Computed values

Within r²SCAN with HSE06 band edges, N on O's site in BaTi4O9 [Pmmn] (site 4e at 0.25 0.6 0.94, in the growth that favours it most) is found to have a formation energy in the +3 charge state with the Fermi level at the valence band maximum of -3.34 eV, a formation energy in the +2 charge state with the Fermi level at the valence band maximum of -1.93 eV, a formation energy in the 0 charge state with the Fermi level at the valence band maximum of 2.72 eV and a formation energy in the -1 charge state with the Fermi level at the valence band maximum of 4.64 eV.

Within r²SCAN with HSE06 band edges, an O self-interstitial in BaSiO3 (barium metasilicate) [P212121] (growth conditions giving the lowest defect formation energy) is found to have a formation energy in the +1 charge state with the Fermi level at the valence band maximum of 1.17 eV, a formation energy in the 0 charge state with the Fermi level at the valence band maximum of 2.22 eV and a formation energy in the -1 charge state with the Fermi level at the valence band maximum of 5.18 eV.

Within r²SCAN with HSE06 band edges, O on N's site in LiSr2(CN2)Br3 [Fd-3m] (in the growth that favours it most) (remark: further charges may be stable) is found to have a formation energy in the +1 charge state with the Fermi level at the valence band maximum of -1.16 eV, a formation energy in the 0 charge state with the Fermi level at the valence band maximum of 2.65 eV and a formation energy in the -1 charge state with the Fermi level at the valence band maximum of 6.31 eV.

Within r²SCAN with HSE06 band edges, Si-site Al in LaSiBO5 [P31] (growth conditions giving the lowest defect formation energy) (remark: further charges may be stable) is found to have a formation energy in the +1 charge state with the Fermi level at the valence band maximum of 2.08 eV, a formation energy in the 0 charge state with the Fermi level at the valence band maximum of 1.85 eV and a formation energy in the -1 charge state with the Fermi level at the valence band maximum of 3.07 eV.

Within r²SCAN with HSE06 band edges, Ta on Sn's site in SnTa2O6 [C2/c] (in the growth that favours it most) (remark: further charges may be stable) is found to have a formation energy in the +3 charge state with the Fermi level at the valence band maximum of -1.39 eV, a formation energy in the +2 charge state with the Fermi level at the valence band maximum of -0.11 eV and a formation energy in the +1 charge state with the Fermi level at the valence band maximum of 2.12 eV.

Within r²SCAN with HSE06 band edges, interstitial H in HfBi2CaO6 [R3] (growth conditions giving the lowest defect formation energy) is found to have a formation energy in the +1 charge state with the Fermi level at the valence band maximum of -1.44 eV, a formation energy in the 0 charge state with the Fermi level at the valence band maximum of 1.89 eV and a formation energy in the -1 charge state with the Fermi level at the valence band maximum of 4.11 eV.

Within r²SCAN+rVV10 with HSE06 band edges, Mg-site Sc in AlMgYSe4 [Imma] (growth conditions giving the lowest defect formation energy) (remark: Its formation energy is below zero at every Fermi level, so either the crystal takes up this defect in bulk, or a competing phase that would limit it isn't listed) is found to have a formation energy in the +1 charge state with the Fermi level at the valence band maximum of -1.69 eV and a formation energy in the 0 charge state with the Fermi level at the valence band maximum of -0.31 eV.

Within r²SCAN+rVV10 with HSE06 band edges, Sn-site Dy in SnBa5Te6 [C2/m] (growth conditions giving the lowest defect formation energy) is found to have a formation energy in the +1 charge state with the Fermi level at the valence band maximum of -1.20 eV and a formation energy in the 0 charge state with the Fermi level at the valence band maximum of 1.09 eV.